Computed values

formula  space group  method  result
orthorhombic RbPb2YF8  No. 47  r2SCAN shifted to the HSE06 gap  n∞ 1.65; optical dielectric constant 2.73; RI at 589 nm 1.67; long-wavelength birefringence 0.016; birefringence (λ = 589 nm) 0.017; νd 46
PdSeICl  P-1  r2SCAN+rVV10 shifted to the HSE06 gap  n∞ 2.99; optical dielectric constant 8.95; RI at 589 nm 4.42; long-wavelength birefringence 0.642; birefringence (λ = 589 nm) 1.180; direct-transition absorption onset at α = 1 × 10⁴ cm⁻¹ 1.86 eV
C32H28F6N8O4Zn  P-1  r2SCAN+rVV10 shifted to the HSE06 gap  n∞ 1.68; optical dielectric constant 2.84; RI at 589 nm 1.71; long-wavelength birefringence 0.083; birefringence (λ = 589 nm) 0.093; νd 32
C10H14NO5P  P21  r2SCAN+rVV10 shifted to the HSE06 gap  n∞ 1.66; optical dielectric constant 2.75; RI at 589 nm 1.69; long-wavelength birefringence 0.095; birefringence (λ = 589 nm) 0.106; νd 36